PBEsol gives Ba<sub>2</sub>MgInZn<sub>2</sub>Ga<sub>4</sub> [C222] (-1.5% biaxial strain in the (001) plane, other dimensions held) a strain energy per atom of 4.083 meV/atom and a mean in-plane stress (negative in compression) of -1.976 GPa. PBEsol gives Pt9AuSn2 [P4/mmm] (+2% biaxial strain in the (001) plane) (remark: doubtful) a strain energy per atom of 6.679 meV/atom. PBEsol gives B<sub>2</sub>AsSb [R3m] (+0.8% biaxial strain in the (0001) plane) a strain energy per atom of 1.824 meV/atom and a mean in-plane stress (negative in compression) of 2.328 GPa. r2SCAN predicts that Ca<sub>3</sub>Al<sub>2</sub>Te<sub>6</sub> [R3] (-1% biaxial strain in the (0001) plane) (remark: doubtful: it relaxed to a cell whose proportions differ from the given one's by over 8%) has a strain energy per atom of 0.227 meV/atom and a mean in-plane stress (negative in compression) of 0.513 GPa. HSE06 predicts that GaSnSb [P-3m1] (-3% uniaxial strain along [1-100]) has a strain energy per atom of 6.511 meV/atom and a uniaxial normal stress (compression negative) of -2.220 GPa. MACE-MPA-0 (machine-learned potential) predicts that UFe2P2 [P4/nmm] ((001)-plane biaxial strain: +1.5%, cell clamped out of plane) has a strain energy per atom of 6.780 meV/atom and a mean in-plane stress (negative in compression) of 5.138 GPa. HSEsol gives HfTaPt<sub>10</sub> [C2/m] (-3% biaxial strain in the (001) plane) (remark: doubtful) a strain energy per atom of 27.52 meV/atom. TM gives InGa2AlP4 [P-4m2] (+1% biaxial strain in the (001) plane, other dimensions held) a strain energy per atom of 3.465 meV/atom and a mean in-plane stress (negative in compression) of 1.744 GPa. PBEsol predicts that CdZn4Te5 [P3m1] (+2% biaxial strain in the (0001) plane) has a strain energy per atom of 6.653 meV/atom and a mean in-plane stress (negative in compression) of 1.778 GPa. HSE06 predicts that orthorhombic perovskite strontium molybdate(IV) [Imma] (+4.5% shear strain between [100] and [001]) has a strain energy per atom of 8.738 meV/atom and a tangential stress of 4.766 GPa. MACE-MPA-0 (machine-learned potential) predicts that BaTiAs<sub>2</sub>O<sub>8</sub> [P-3] (+4.5% biaxial strain in the (0001) plane) has a strain energy per atom of 9.824 meV/atom and a mean in-plane stress (negative in compression) of 2.045 GPa. SevenNet-0 (machine-learned potential) gives BaMgIn<sub>3</sub> [I-4m2] (+1.5% uniaxial strain along [100]) a strain energy per atom of 0.706 meV/atom and a uniaxial normal stress (compression negative) of 0.459 GPa.